SrCa2Pt2 (Cmc21) / DFT (r2SCAN) / EFG tensor eigenvalue V<sub>zz</sub> for Sr 5.41 ×10²¹ V/m² / asymmetry parameter η of the Sr EFG tensor 0.14 / abs(C<sub>Q</sub>) for Sr 39.9 MHz / frequency of the uppermost Sr NQR line 6.64 MHz
Ni<sub>2</sub>FeTe<sub>3</sub> (P2<sub>1</sub>/m, no. 11) / r²SCAN+rVV10 / EFG tensor eigenvalue V<sub>zz</sub> for Fe -2.98 ×10²¹ V/m² / asymmetry parameter η of the Fe EFG tensor 0.30
BaU2O7 (I41/amd) / DFT (r2SCAN) / EFG tensor eigenvalue V<sub>zz</sub> for Ba 1.61 ×10²¹ V/m² / asymmetry parameter η of the Ba EFG tensor 0.00 / abs(C<sub>Q</sub>) for Ba 9.18 MHz / frequency of the uppermost Ba NQR line 4.59 MHz / EFG tensor eigenvalue V<sub>zz</sub> for U -85.8 ×10²¹ V/m² / asymmetry parameter η of the U EFG tensor 0.16
SrCaAu2Zn2 (P-3m1) / DFT (r2SCAN) / EFG tensor eigenvalue V<sub>zz</sub> for Sr -4.34 ×10²¹ V/m² / asymmetry parameter η of the Sr EFG tensor 0.00 / abs(C<sub>Q</sub>) for Sr 32.0 MHz / frequency of the uppermost Sr NQR line 5.33 MHz / EFG tensor eigenvalue V<sub>zz</sub> for Ca -0.68 ×10²¹ V/m² / asymmetry parameter η of the Ca EFG tensor 0.00
HfCoAl<sub>2</sub> (Cmcm, no. 63) / DFT (r2SCAN) / EFG tensor eigenvalue V<sub>zz</sub> for Hf -23.3 ×10²¹ V/m² / asymmetry parameter η of the Hf EFG tensor 0.53 / abs(C<sub>Q</sub>) for Hf 1900 MHz / frequency of the uppermost Hf NQR line 395 MHz / EFG tensor eigenvalue V<sub>zz</sub> for Co 2.92 ×10²¹ V/m² / asymmetry parameter η of the Co EFG tensor 0.42
LaNiPN (P4/nmm, no. 129) / DFT (r2SCAN) / EFG tensor eigenvalue V<sub>zz</sub> for La -5.58 ×10²¹ V/m² / asymmetry parameter η of the La EFG tensor 0.00 / abs(C<sub>Q</sub>) for La 27.8 MHz / frequency of the uppermost La NQR line 5.96 MHz / EFG tensor eigenvalue V<sub>zz</sub> for Ni -0.47 ×10²¹ V/m² / asymmetry parameter η of the Ni EFG tensor 0.00
BaAuSn<sub>2</sub> (Cmcm, no. 63) / DFT (r2SCAN) / EFG tensor eigenvalue V<sub>zz</sub> for Ba 6.27 ×10²¹ V/m² / asymmetry parameter η of the Ba EFG tensor 0.48 / abs(C<sub>Q</sub>) for Ba 35.8 MHz / frequency of the uppermost Ba NQR line 18.6 MHz / EFG tensor eigenvalue V<sub>zz</sub> for Sn 7.92 ×10²¹ V/m² / asymmetry parameter η of the Sn EFG tensor 0.09
CuV<sub>2</sub>Te<sub>4</sub> (Fd-3m, no. 227) / r²SCAN+rVV10 / EFG tensor eigenvalue V<sub>zz</sub> for Cu -0.33 ×10²¹ V/m² / asymmetry parameter η of the Cu EFG tensor 0.00 / abs(C<sub>Q</sub>) for Cu 1.75 MHz / frequency of the uppermost Cu NQR line 0.873 MHz / EFG tensor eigenvalue V<sub>zz</sub> for V -3.99 ×10²¹ V/m² / asymmetry parameter η of the V EFG tensor 0.88
RbTbS<sub>2</sub> (R-3m, no. 166) / r²SCAN+rVV10 / EFG tensor eigenvalue V<sub>zz</sub> for Rb -6.76 ×10²¹ V/m² / asymmetry parameter η of the Rb EFG tensor 0.00 / abs(C<sub>Q</sub>) for Rb 21.8 MHz / frequency of the uppermost Rb NQR line 10.9 MHz / EFG tensor eigenvalue V<sub>zz</sub> for S -0.072 ×10²¹ V/m² / asymmetry parameter η of the S EFG tensor 0.00
BaMgBiSb (I4/mmm, no. 139) / r²SCAN+rVV10 / EFG tensor eigenvalue V<sub>zz</sub> for Sb 2.05 ×10²¹ V/m² / asymmetry parameter η of the Sb EFG tensor 0.00 / abs(C<sub>Q</sub>) for Sb 27.0 MHz / frequency of the uppermost Sb NQR line 8.09 MHz
ordered Ba<sub>0.5</sub>Sr<sub>0.5</sub>B<sub>6</sub> (Fm-3m, no. 225) / DFT (r2SCAN) / EFG tensor eigenvalue V<sub>zz</sub> for Ba 0.00 ×10²¹ V/m² / EFG tensor eigenvalue V<sub>zz</sub> for Sr 0.00 ×10²¹ V/m² / EFG tensor eigenvalue V<sub>zz</sub> for B -1.00 ×10²¹ V/m² / asymmetry parameter η of the B EFG tensor 0.03 / abs(C<sub>Q</sub>) for B 0.982 MHz / frequency of the uppermost B NQR line 0.491 MHz
Zr<sub>4</sub>AlSnN<sub>2</sub> (P-6m2, no. 187) / DFT (r2SCAN) / EFG tensor eigenvalue V<sub>zz</sub> for Al -4.95 ×10²¹ V/m² / asymmetry parameter η of the Al EFG tensor 0.00 / abs(C<sub>Q</sub>) for Al 17.5 MHz / frequency of the uppermost Al NQR line 5.26 MHz / EFG tensor eigenvalue V<sub>zz</sub> for Sn -27.9 ×10²¹ V/m² / asymmetry parameter η of the Sn EFG tensor 0.00
C18H48Ge4Si (R3) / r²SCAN+rVV10 / EFG tensor eigenvalue V<sub>zz</sub> for Si 2.96 ×10²¹ V/m² / asymmetry parameter η of the Si EFG tensor 0.00
BaMg<sub>3</sub>Al (P2<sub>1</sub>/m, no. 11) / DFT (r2SCAN) / EFG tensor eigenvalue V<sub>zz</sub> for Ba 7.63 ×10²¹ V/m² / asymmetry parameter η of the Ba EFG tensor 0.31 / abs(C<sub>Q</sub>) for Ba 43.5 MHz / frequency of the uppermost Ba NQR line 22.1 MHz / EFG tensor eigenvalue V<sub>zz</sub> for Al 0.86 ×10²¹ V/m² / asymmetry parameter η of the Al EFG tensor 0.80
PbBiCu<sub>4</sub>FeS<sub>6</sub> (Pmc2<sub>1</sub>, no. 26) / DFT (r2SCAN) / EFG tensor eigenvalue V<sub>zz</sub> for Fe -2.80 ×10²¹ V/m² / asymmetry parameter η of the Fe EFG tensor 0.05
CuNiO<sub>2</sub> (P6<sub>3</sub>/mmc, no. 194) / r²SCAN+U / EFG tensor eigenvalue V<sub>zz</sub> for Cu -9.78 ×10²¹ V/m² / asymmetry parameter η of the Cu EFG tensor 0.00 / abs(C<sub>Q</sub>) for Cu 52.0 MHz / frequency of the uppermost Cu NQR line 26.0 MHz / EFG tensor eigenvalue V<sub>zz</sub> for Ni 0.33 ×10²¹ V/m² / asymmetry parameter η of the Ni EFG tensor 0.00
Ba8Rh2Pd (C2/m) / DFT (r2SCAN) / EFG tensor eigenvalue V<sub>zz</sub> for Rh 4.32 ×10²¹ V/m² / asymmetry parameter η of the Rh EFG tensor 0.39 / EFG tensor eigenvalue V<sub>zz</sub> for Pd 2.57 ×10²¹ V/m² / asymmetry parameter η of the Pd EFG tensor 0.98 / abs(C<sub>Q</sub>) for Pd 41.0 MHz / frequency of the uppermost Pd NQR line 10.9 MHz
ZrTi<sub>2</sub>Zn (P4/mmm, no. 123) / DFT (r2SCAN) / EFG tensor eigenvalue V<sub>zz</sub> for Zr 5.09 ×10²¹ V/m² / asymmetry parameter η of the Zr EFG tensor 0.00 / abs(C<sub>Q</sub>) for Zr 21.7 MHz / frequency of the uppermost Zr NQR line 6.50 MHz / EFG tensor eigenvalue V<sub>zz</sub> for Ti 0.53 ×10²¹ V/m² / asymmetry parameter η of the Ti EFG tensor 0.58
TiFeGe (P-62m, no. 189) / DFT (r2SCAN) / EFG tensor eigenvalue V<sub>zz</sub> for Ti -0.97 ×10²¹ V/m² / asymmetry parameter η of the Ti EFG tensor 0.67 / abs(C<sub>Q</sub>) for Ti 5.78 MHz / frequency of the uppermost Ti NQR line 1.18 MHz / EFG tensor eigenvalue V<sub>zz</sub> for Fe -1.79 ×10²¹ V/m² / asymmetry parameter η of the Fe EFG tensor 0.77
Cs<sub>2</sub>KTe<sub>3</sub> (Cmcm, no. 63) / r²SCAN+rVV10 / EFG tensor eigenvalue V<sub>zz</sub> for Cs -4.67 ×10²¹ V/m² / asymmetry parameter η of the Cs EFG tensor 0.84 / abs(C<sub>Q</sub>) for Cs 0.387 MHz / frequency of the uppermost Cs NQR line 0.077 MHz / EFG tensor eigenvalue V<sub>zz</sub> for K -1.27 ×10²¹ V/m² / asymmetry parameter η of the K EFG tensor 0.88
Pr<sub>2</sub>O<sub>2</sub>(CN<sub>2</sub>) (P-3m1, no. 164) / DFT (r2SCAN) / EFG tensor eigenvalue V<sub>zz</sub> for C -4.13 ×10²¹ V/m² / asymmetry parameter η of the C EFG tensor 0.00 / EFG tensor eigenvalue V<sub>zz</sub> for O -0.45 ×10²¹ V/m² / asymmetry parameter η of the O EFG tensor 0.00 / abs(C<sub>Q</sub>) for O 0.281 MHz / frequency of the uppermost O NQR line 0.084 MHz
C9H7NO4Zn (C2/c) / r²SCAN+rVV10 / EFG tensor eigenvalue V<sub>zz</sub> for N -5.61 ×10²¹ V/m² / asymmetry parameter η of the N EFG tensor 0.17 / abs(C<sub>Q</sub>) for N 2.77 MHz / frequency of the uppermost N NQR line 2.20 MHz / EFG tensor eigenvalue V<sub>zz</sub> for Zn 5.03 ×10²¹ V/m² / asymmetry parameter η of the Zn EFG tensor 0.63
Pd<sub>3</sub>AgAu<sub>2</sub> (Cmmm, no. 65) / DFT (r2SCAN) / EFG tensor eigenvalue V<sub>zz</sub> for Ag -0.67 ×10²¹ V/m² / asymmetry parameter η of the Ag EFG tensor 0.22
YHfPd6 (P4/mmm) / DFT (r2SCAN) / EFG tensor eigenvalue V<sub>zz</sub> for Y 0.65 ×10²¹ V/m² / asymmetry parameter η of the Y EFG tensor 0.00 / EFG tensor eigenvalue V<sub>zz</sub> for Hf -1.91 ×10²¹ V/m² / asymmetry parameter η of the Hf EFG tensor 0.00 / abs(C<sub>Q</sub>) for Hf 156 MHz / frequency of the uppermost Hf NQR line 33.4 MHz